First-principles data

Formula; Symmetry; System; observed; Method; Remark; Result
Mg₂Cu₆As₅; I4/mmm; -; -; r2SCAN; -; "E_above_hull 160 meV per atom; E_coh 3.23 eV atom⁻¹; Fermi-level density of states 0.30 per eV per atom; unrenormalized Sommerfeld coefficient γ0 9.1 mJ/(mol K²); D_calc 6.24 g/cm^3"
lanthanum sesquicarbide (La2C3); I-43d; -; Sommerfeld coefficient 10.6 mJ/(mol K²) (Pu2C3 type), density 6.08 g/cm³; r2SCAN; -; "E_above_hull 14 meV per atom; E_coh 6.44 eV atom⁻¹; Fermi-level density of states 0.46 per eV per atom; unrenormalized Sommerfeld coefficient γ0 5.35 mJ/(mol K²); D_calc 6.04 g/cm^3"
Sc₄Nb₂In₃C₃; C2/c; -; -; r2SCAN; -; "E_above_hull 10 meV per atom; E_coh 5.60 eV atom⁻¹; Fermi-level density of states 0.49 per eV per atom; unrenormalized Sommerfeld coefficient γ0 13.9 mJ/(mol K²); D_calc 5.94 g/cm^3"
Ti₄InC₂; Cmcm; -; -; r²SCAN, quasi-harmonic to first order, at constant pressure, with the electrons' part, if any; -; r2SCAN isobaric heat capacity at 300 K 145.6 J/(mol K)
amorphous H₁₆N₃₄Si₅₀ (2.310 g/cm3); -; -; -; r²SCAN+rVV10; a learned potential made the glass; "S_vib(300 K) 1.47 k_B per atom; zero-point energy (ZPE) 116 meV per atom"
La₂Pt₆Si; P-3m1; -; -; r2SCAN; -; "E_above_hull 42 meV per atom; E_coh 6.26 eV atom⁻¹; Fermi-level density of states 0.36 per eV per atom; unrenormalized Sommerfeld coefficient γ0 7.65 mJ/(mol K²); D_calc 14.53 g/cm^3; energy of formation including the spin-orbit interaction -1.034 eV atom⁻¹"
SrRhIrSn₂; P4/nmm; -; -; r2SCAN; -; "E_above_hull 0.0 meV per atom; E_coh 4.79 eV atom⁻¹; Fermi-level density of states 0.47 per eV per atom; unrenormalized Sommerfeld coefficient γ0 5.55 mJ/(mol K²); D_calc 9.25 g/cm^3; energy of formation including the spin-orbit interaction -0.609 eV atom⁻¹"
Hf₂MoPd; Fm-3m; (110) surface, 6.9 Å film; -; PBEsol+DMFT; -; linear specific heat coefficient γ 9.844 mJ/(mol K²)
Mg₄Zr; I4/mmm; -; -; r2SCAN; -; "E_above_hull 16 meV per atom; E_coh 2.50 eV atom⁻¹; Fermi-level density of states 0.48 per eV per atom; unrenormalized Sommerfeld coefficient γ0 5.70 mJ/(mol K²); D_calc 2.81 g/cm^3"
ZrCo₂Si₂; I4/mmm; -; -; PBEsol+DMFT; -; linear specific heat coefficient γ 6.890 mJ/(mol K²)
ordered Ba₀.₅Ca₀.₅Te; R-3m; -; -; PET-OMAD-S (machine-learned potential); -; standard entropy at 298.15 K 91.22 J/(mol K)
Ba3Mo2O9; R-3c; -; -; r2SCAN; -; "constant-volume heat capacity at 50 K 78 J/(mol K); constant-volume heat capacity at 100 K 148 J/(mol K); constant-volume heat capacity at 200 K 232 J/(mol K); constant-volume heat capacity at 298 K 277 J/(mol K); constant-volume heat capacity at 600 K 325 J/(mol K); constant-volume heat capacity at 1000 K 340 J/(mol K)"
ZnAlPS; R3m; -; -; a learned potential, quasi-harmonic to first order, at constant pressure, without any electrons' part, on a structure that the potential relaxed and DFT didn't; -; heat capacity at constant pressure at 300 K by a learned potential 85.6 J/(mol K)
amorphous Te₂₉Ge₂₈Se₂₆Si₁₇; -; -; -; r²SCAN+rVV10; a learned potential made the glass; "S_vib(300 K) 4.79 k_B per atom; zero-point energy (ZPE) 30.0 meV per atom"
LiZnPSe₄; I-4; -; -; r²SCAN+rVV10; -; "constant-volume heat capacity at 50 K 56.0 J/(mol K); constant-volume heat capacity at 100 K 99.4 J/(mol K); constant-volume heat capacity at 200 K 142.1 J/(mol K); constant-volume heat capacity at 298 K 157.5 J/(mol K); constant-volume heat capacity at 600 K 170.1 J/(mol K); constant-volume heat capacity at 1000 K 172.9 J/(mol K)"
Zr2Se3S; Pmn21; -; -; r²SCAN+rVV10; -; "constant-volume heat capacity at 50 K 43.8 J/(mol K); constant-volume heat capacity at 100 K 95.4 J/(mol K); constant-volume heat capacity at 200 K 131.4 J/(mol K); constant-volume heat capacity at 298 K 141.0 J/(mol K); constant-volume heat capacity at 600 K 147.6 J/(mol K); constant-volume heat capacity at 1000 K 148.8 J/(mol K)"
Ti₂IrPtCu₂Al₂; P-4m2; -; -; r2SCAN; -; "E_above_hull 0.0 meV per atom; E_coh 5.39 eV atom⁻¹; Fermi-level density of states 0.66 per eV per atom; unrenormalized Sommerfeld coefficient γ0 12.32 mJ/(mol K²); D_calc 9.78 g/cm^3; energy of formation including the spin-orbit interaction -0.746 eV atom⁻¹"
ZnBeS₂; I-42d; -; -; r2SCAN; -; "vibrational entropy at 50 K 5.6 J/(mol K); vibrational entropy at 100 K 22.0 J/(mol K); vibrational entropy at 200 K 57.6 J/(mol K); vibrational entropy at 298 K 87.6 J/(mol K); vibrational entropy at 600 K 150.0 J/(mol K); vibrational entropy at 1000 K 199.2 J/(mol K)"
MgCd₂RuO₆; P2₁/c; -; -; r2SCAN; -; "E_above_hull 42 meV per atom; E_coh 4.19 eV atom⁻¹; Fermi-level density of states 0.38 per eV per atom; unrenormalized Sommerfeld coefficient γ0 8.9 mJ/(mol K²); D_calc 6.62 g/cm^3"
La₅NiZn₄; P4/mmm; -; -; r2SCAN; -; "E_above_hull 24 meV per atom; E_coh 3.31 eV atom⁻¹; Fermi-level density of states 0.86 per eV per atom; unrenormalized Sommerfeld coefficient γ0 20.3 mJ/(mol K²); D_calc 6.60 g/cm^3"
NaTiF4; Pbcn; -; -; r²SCAN+U; -; "vibrational entropy at 50 K 10.8 J/(mol K); vibrational entropy at 100 K 40.2 J/(mol K); vibrational entropy at 200 K 100.2 J/(mol K); vibrational entropy at 298 K 147.6 J/(mol K); vibrational entropy at 600 K 242.4 J/(mol K); vibrational entropy at 1000 K 316.8 J/(mol K)"
Zr₂PtZn₁₆; R3m; -; -; r2SCAN; -; "E_above_hull 10 meV per atom; E_coh 2.40 eV atom⁻¹; Fermi-level density of states 0.29 per eV per atom; unrenormalized Sommerfeld coefficient γ0 12.9 mJ/(mol K²); D_calc 8.46 g/cm^3; energy of formation including the spin-orbit interaction -0.258 eV atom⁻¹"
MgRh₆Ir; Fm-3m; -; -; r2SCAN; -; "E_above_hull 0.0 meV per atom; E_coh 5.36 eV atom⁻¹; Fermi-level density of states 0.94 per eV per atom; unrenormalized Sommerfeld coefficient γ0 17.68 mJ/(mol K²); D_calc 12.46 g/cm^3; energy of formation including the spin-orbit interaction -0.184 eV atom⁻¹"
ThSiO4; I41/amd; -; linear thermal expansion coefficient 2.5 10⁻⁶/K (zircon structure, 298 to 773 K); PBEsol; -; "coefficient of linear expansion at 300 K averaged over the three principal axes 2.415 ppm/°C; mode-averaged Grüneisen parameter at T = 300 K 0.572; heat capacity at 300 K under constant pressure 106.32 J/(mol K); standard entropy at 298.15 K 106.80 J/(mol K)"
LiYPtSn; F-43m; -; -; r²SCAN+rVV10, harmonic, at constant volume; -; harmonic heat capacity CV at 298 K (r2SCAN) 92.8 J/(mol K)
K₂TlPbBr₆; P2₁/c; -; -; r²SCAN+rVV10; -; "E_above_hull 46 meV per atom; E_coh 2.91 eV atom⁻¹; Fermi-level density of states 0.43 per eV per atom; unrenormalized Sommerfeld coefficient γ0 10.2 mJ/(mol K²); D_calc 4.68 g/cm^3; energy of formation including the spin-orbit interaction -1.251 eV atom⁻¹"
ordered NiSi₀.₈₇₅Ge₀.₁₂₅; R3; -; -; PBEsol+DMFT; -; linear specific heat coefficient γ 1.336 mJ/(mol K²)
Ba₄NiZn₃; Pmm2; -; -; r2SCAN; -; "E_above_hull 74 meV per atom; E_coh 2.25 eV atom⁻¹; Fermi-level density of states 0.81 per eV per atom; unrenormalized Sommerfeld coefficient γ0 15.28 mJ/(mol K²); D_calc 4.70 g/cm^3"
ScFe₆In₆; Immm; -; -; r2SCAN; -; "E_above_hull 87 meV per atom; E_coh 3.61 eV atom⁻¹; Fermi-level density of states 0.59 per eV per atom; unrenormalized Sommerfeld coefficient γ0 18.2 mJ/(mol K²); D_calc 7.94 g/cm^3"
trirutile Ta₂VO₆; -; -; -; r²SCAN+U; -; "constant-volume heat capacity at 50 K 23.4 J/(mol K); constant-volume heat capacity at 100 K 65.7 J/(mol K); constant-volume heat capacity at 200 K 133.2 J/(mol K); constant-volume heat capacity at 298 K 169.2 J/(mol K); constant-volume heat capacity at 600 K 207.0 J/(mol K); constant-volume heat capacity at 1000 K 217.8 J/(mol K)"
Ca₂CuZn₃Ga₄; P-4m2; -; -; r2SCAN; -; "E_above_hull 44 meV per atom; E_coh 2.75 eV atom⁻¹; Fermi-level density of states 0.37 per eV per atom; unrenormalized Sommerfeld coefficient γ0 8.7 mJ/(mol K²); D_calc 5.55 g/cm^3"
Ag₅Au₄Zn₄; I4/m; -; -; r2SCAN; -; "E_above_hull 55 meV per atom; E_coh 2.71 eV atom⁻¹; Fermi-level density of states 0.25 per eV per atom; unrenormalized Sommerfeld coefficient γ0 7.7 mJ/(mol K²); D_calc 12.43 g/cm^3; energy of formation including the spin-orbit interaction -0.103 eV atom⁻¹"